First-principles data

LiScO2 (space group I4_1/amd), interstitial H atom (H_i), in the growth that favours it most | r2SCAN with HSE06 band edges | defect formation energy ΔHD,q (q = +1, EF = EV): -1.70 eV | defect formation energy ΔHD,q (q = -1, EF = EV): 6.93 eV
HfZrCu6 (space group Pmm2) | r2SCAN | Re εr at 633 nm wavelength: 1.9 | ε2 at 633 nm: 16
Sc4As3Te (space group P63/mmc) | r2SCAN | plasma energy ħω_p: 2.58 eV | vF,rms: 4.86 ×10⁵ m/s | λ × ρ0: 36.7 ×10⁻¹⁶ Ω m² | smallest principal plasma frequency: 0.58 eV | Drude plasma energy (maximum over directions): 3.13 eV | product of resistivity and electron mean free path along the most favourable axis: 25.2 ×10⁻¹⁶ Ω m²
LaCo2Si (space group Cmcm) | r2SCAN | average QTAIM charge of La: 1.44 e | average QTAIM charge of Co: -0.61 e | average QTAIM charge of Si: -0.22 e
KCdCo2Cl8 (space group P-1) | r2SCAN+U+rVV10 shifted to the HSE06 gap | theoretical optical absorption onset relative to Eg: 0.08 eV | optical absorption edge at 10 μm⁻¹ (direct transitions only): 0.43 eV | direct absorption coefficient at 589 nm: 1.4 per μm | theoretical maximum power conversion efficiency of a 0.5 μm thick solar cell from direct absorption: 6.5 %
CaCrSi2O6 (space group C2/c) | r2SCAN+U | electron mass in a direction 3° away from the perpendicular to the b–c plane: 2.7 m_0 | electron effective mass along the b axis: 7.1 m_0 | effective mass mn* for electrons 3° away from the c axis: 7.9 m_0
CoGe(110)/NiSi(001) | r2SCAN+rVV10 | ideal work of separation (W_sep): 3.41 J/m2 | shortest interatomic distance across the interface: 2.19 Å | interfacial contact potential: 0.287 eV
CaCuAs (space group P6_3/mmc), As self-interstitial (As_i) | r2SCAN with HSE06 band edges (remark: further charges may be stable) | N_unpaired (q = -1): 0.00 | N_unpaired (q = -2): 1
AgGaS2 (space group R3m) | r2SCAN | relative energy E_rel (reference: P3m1 structure): 31.54 meV atom⁻¹
AgAlBr2Cl2 (space group P1) | r2SCAN+rVV10 | mean Bader atomic volume of silver: 24.0 Å3 | mean Bader atomic volume of aluminum: 4.9 Å3 | mean Bader atomic volume of bromine: 38.4 Å3 | mean Bader atomic volume of chlorine: 33.5 Å3
WPt2Cu (space group P4/mmm) | r2SCAN | softest optical mode frequency at q = 0 (negative if unstable): 98.35 cm^-1
Bi2Mg4O9 (space group P-3c1) | r2SCAN | aa component of the lattice thermal conductivity tensor at 300 K (BTE with r2SCAN force constants): 7.49 W/mK | lattice thermal conductivity along the b axis at 300 K (BTE, r2SCAN): 7.49 W/mK | κph ∥ c (300 K, BTE, r2SCAN): 9.07 W/mK | phonon mean free path at 50% cumulative lattice thermal conductivity at 300 K (BTE, r2SCAN): 95.0 nm | κL (avg., isotopically pure, 300 K, r2SCAN-BTE): 8.09 W/mK | 4-phonon to total scattering rate ratio for heat-carrying modes (phonon BTE, r2SCAN, 300 K): 3.0 %
Co(0001)/Si3N4(0001) (α-silicon nitride type) interface | r2SCAN+rVV10 | metal–substrate distance: 1.55 Å
TlFe2AuI8 (space group C2/m) | r2SCAN+U+rVV10 | average QTAIM charge of Tl: 0.64 e | average QTAIM charge of Fe: 1.11 e | average QTAIM charge of Au: 0.14 e | average QTAIM charge of I: -0.37 e
PdCd2Ga (space group P6_3/mmc) | r2SCAN | heat of formation: -0.33 eV per atom
Ge–Si–Se glass (14 at.% Ge, 11 at.% Si and 75 at.% Se) | r2SCAN+D3 (remark: a learned potential made the glass) | E_form: -0.201 eV per atom